First-principles data

Compound, Space group, Method, Result
La3CBi, Cmmm, r2SCAN+rVV10, PDOS(EF) of lanthanum 5d orbitals per eV per atom of La 0.88; PDOS(EF) of lanthanum 4f orbitals per eV per atom of La 0.098; PDOS(EF) of carbon 2p orbitals per eV per atom of C 0.12; PDOS(EF) of bismuth 6s orbitals per eV per atom of Bi 0.009; PDOS(EF) of bismuth 6p orbitals per eV per atom of Bi 0.15
Hf2RhZn, P4/mmm, DFT (r2SCAN), PDOS(EF) of hafnium 5d orbitals per eV per atom of Hf 0.64; PDOS(EF) of rhodium 4d orbitals per eV per atom of Rh 0.48; PDOS(EF) of zinc 3d orbitals per eV per atom of Zn 0.011